DFT results

r²SCAN gives tetragonal CdGeO3 (I-4, no. 82) a density of 4.04 g/cm³, an energy above competing phases of 95 meV/atom and a cohesive energy of 4.25 eV/atom. As measured, CdGeO3 (diopside type, C2/c) has a density of 5.7 g/cm³ (direct density measurement).